Simulation summary

r2SCAN predicts that Mn2ZnIn (P4/mmm) has a manganese 3d density of states at the Fermi energy per eV per manganese atom of 0.45, a zinc 3d density of states at the Fermi energy per eV per zinc atom of 0.009, an indium 5s density of states at the Fermi energy per eV per indium atom of 0.051 and an indium 5p density of states at the Fermi energy per eV per indium atom of 0.32.
r2SCAN predicts that Y3RhIr2ZnSn2 (Amm2) has an yttrium 4d density of states at the Fermi energy per eV per yttrium atom of 0.67, a rhodium 4d density of states at the Fermi energy per eV per rhodium atom of 0.41, an iridium 5d density of states at the Fermi energy per eV per iridium atom of 0.37, a zinc 3d density of states at the Fermi energy per eV per zinc atom of 0.009, a tin 5s density of states at the Fermi energy per eV per tin atom of 0.030 and a tin 5p density of states at the Fermi energy per eV per tin atom of 0.52.
r²SCAN+rVV10 gives Ba4Pt2Br (R-3m) a barium 5d density of states at the Fermi energy per eV per barium atom of 0.55, a platinum 5d density of states at the Fermi energy per eV per platinum atom of 0.032 and a bromine 4p density of states at the Fermi energy per eV per bromine atom of 0.039.
r2SCAN gives TiPd5Au4 (C2/m) a titanium 3d density of states at the Fermi energy per eV per titanium atom of 1.11, a palladium 4d density of states at the Fermi energy per eV per palladium atom of 0.31 and a gold 5d density of states at the Fermi energy per eV per gold atom of 0.10.
r2SCAN gives CaMg3Rh2 (P6/mmm) a calcium 3d density of states at the Fermi energy per eV per calcium atom of 0.27 and a rhodium 4d density of states at the Fermi energy per eV per rhodium atom of 0.44.
r2SCAN predicts that Sc2Ru3Zn (R-3m) has a scandium 3d density of states at the Fermi energy per eV per scandium atom of 0.51, a ruthenium 4d density of states at the Fermi energy per eV per ruthenium atom of 0.68 and a zinc 3d density of states at the Fermi energy per eV per zinc atom of 0.024.
r2SCAN predicts that LaRh2GaAs (P4/nmm) has a lanthanum 5d density of states at the Fermi energy per eV per lanthanum atom of 0.87, a lanthanum 4f density of states at the Fermi energy per eV per lanthanum atom of 0.11, a rhodium 4d density of states at the Fermi energy per eV per rhodium atom of 0.80, a gallium 4s density of states at the Fermi energy per eV per gallium atom of 0.046, a gallium 4p density of states at the Fermi energy per eV per gallium atom of 0.74 and an arsenic 4s density of states at the Fermi energy per eV per arsenic atom of 0.029.
r2SCAN predicts that Nb3Mn8Rh (P3m1) has a niobium 4d density of states at the Fermi energy per eV per niobium atom of 0.90, a manganese 3d density of states at the Fermi energy per eV per manganese atom of 0.56 and a rhodium 4d density of states at the Fermi energy per eV per rhodium atom of 0.71.
r2SCAN gives Ba2RhPdGa6 (R-3m) a barium 5d density of states at the Fermi energy per eV per barium atom of 0.26, a rhodium 4d density of states at the Fermi energy per eV per rhodium atom of 0.54, a palladium 4d density of states at the Fermi energy per eV per palladium atom of 0.15, a gallium 4s density of states at the Fermi energy per eV per gallium atom of 0.031 and a gallium 4p density of states at the Fermi energy per eV per gallium atom of 0.32.
r2SCAN gives HfTa5C6 (C2/m) a hafnium 5d density of states at the Fermi energy per eV per hafnium atom of 0.25, a tantalum 5d density of states at the Fermi energy per eV per tantalum atom of 0.44 and a carbon 2p density of states at the Fermi energy per eV per carbon atom of 0.15.
r²SCAN+rVV10 predicts that BaSrRh2Ge2 (P4mm) has a barium 5d density of states at the Fermi energy per eV per barium atom of 0.76, a strontium 4d density of states at the Fermi energy per eV per strontium atom of 0.56, a rhodium 4d density of states at the Fermi energy per eV per rhodium atom of 0.29, a germanium 4s density of states at the Fermi energy per eV per germanium atom of 0.056 and a germanium 4p density of states at the Fermi energy per eV per germanium atom of 0.26.
r²SCAN+U gives AmTiSi3O9 (P-6c2) an americium 6d density of states at the Fermi energy per eV per americium atom of 0.011, an americium 5f density of states at the Fermi energy per eV per americium atom of 3.45, a titanium 3d density of states at the Fermi energy per eV per titanium atom of 0.78, a silicon 3p density of states at the Fermi energy per eV per silicon atom of 0.011 and an oxygen 2p density of states at the Fermi energy per eV per oxygen atom of 0.022.
r2SCAN gives Ti6V2Mo (P-1) a titanium 3d density of states at the Fermi energy per eV per titanium atom of 1.01, a vanadium 3d density of states at the Fermi energy per eV per vanadium atom of 0.82 and a molybdenum 4d density of states at the Fermi energy per eV per molybdenum atom of 0.51.
r2SCAN predicts that La3AcH8 (Pm-3m) has a lanthanum 5d density of states at the Fermi energy per eV per lanthanum atom of 0.75, a lanthanum 4f density of states at the Fermi energy per eV per lanthanum atom of 0.077, an actinium 6d density of states at the Fermi energy per eV per actinium atom of 0.66, an actinium 5f density of states at the Fermi energy per eV per actinium atom of 0.11 and a hydrogen 1s density of states at the Fermi energy per eV per hydrogen atom of 0.006.
r²SCAN+rVV10 predicts that Ag3AuTe2 (P-1) has a silver 4d density of states at the Fermi energy per eV per silver atom of 0.048, a gold 5d density of states at the Fermi energy per eV per gold atom of 0.056, a tellurium 5s density of states at the Fermi energy per eV per tellurium atom of 0.004 and a tellurium 5p density of states at the Fermi energy per eV per tellurium atom of 0.36.
r2SCAN predicts that ZrInAl (I41/amd) has a zirconium 4d density of states at the Fermi energy per eV per zirconium atom of 0.52, an indium 5s density of states at the Fermi energy per eV per indium atom of 0.007, an indium 5p density of states at the Fermi energy per eV per indium atom of 0.087 and an aluminum 3p density of states at the Fermi energy per eV per aluminum atom of 0.10.
r²SCAN+U gives MgMnAsO6 (P-31c) a manganese 3d density of states at the Fermi energy per eV per manganese atom of 0.21, an arsenic 4s density of states at the Fermi energy per eV per arsenic atom of 0.001, an arsenic 4p density of states at the Fermi energy per eV per arsenic atom of 0.005 and an oxygen 2p density of states at the Fermi energy per eV per oxygen atom of 0.50.
r2SCAN predicts that Mg5Au2Bi2 (Cmce) has a gold 5d density of states at the Fermi energy per eV per gold atom of 0.029, a bismuth 6s density of states at the Fermi energy per eV per bismuth atom of 0.015 and a bismuth 6p density of states at the Fermi energy per eV per bismuth atom of 0.53.
r2SCAN predicts that Co2NbGa (P6_3/mmc) has a cobalt 3d density of states at the Fermi energy per eV per cobalt atom of 0.28, a niobium 4d density of states at the Fermi energy per eV per niobium atom of 0.33, a gallium 4s density of states at the Fermi energy per eV per gallium atom of 0.008 and a gallium 4p density of states at the Fermi energy per eV per gallium atom of 0.12.
r2SCAN gives CrNiAl2 (P4/mmm) a chromium 3d density of states at the Fermi energy per eV per chromium atom of 0.77, a nickel 3d density of states at the Fermi energy per eV per nickel atom of 0.42 and an aluminum 3p density of states at the Fermi energy per eV per aluminum atom of 0.16.
r2SCAN predicts that CaPt3Ge2 (P6/mmm) has a calcium 3d density of states at the Fermi energy per eV per calcium atom of 0.31, a platinum 5d density of states at the Fermi energy per eV per platinum atom of 0.57, a germanium 4s density of states at the Fermi energy per eV per germanium atom of 0.084 and a germanium 4p density of states at the Fermi energy per eV per germanium atom of 0.48.
r2SCAN predicts that Sc4Co2RuGa (R-3m) has a scandium 3d density of states at the Fermi energy per eV per scandium atom of 0.34, a cobalt 3d density of states at the Fermi energy per eV per cobalt atom of 0.22, a ruthenium 4d density of states at the Fermi energy per eV per ruthenium atom of 0.17, a gallium 4s density of states at the Fermi energy per eV per gallium atom of 0.017 and a gallium 4p density of states at the Fermi energy per eV per gallium atom of 0.27.
r2SCAN predicts that TiNiP (Pnma) has a titanium 3d density of states at the Fermi energy per eV per titanium atom of 1.12, a nickel 3d density of states at the Fermi energy per eV per nickel atom of 0.53 and a phosphorus 3p density of states at the Fermi energy per eV per phosphorus atom of 0.11.
r2SCAN gives CaYPd5P2 (P4/mmm) a calcium 3d density of states at the Fermi energy per eV per calcium atom of 0.077, an yttrium 4d density of states at the Fermi energy per eV per yttrium atom of 0.27, a palladium 4d density of states at the Fermi energy per eV per palladium atom of 0.13 and a phosphorus 3p density of states at the Fermi energy per eV per phosphorus atom of 0.18.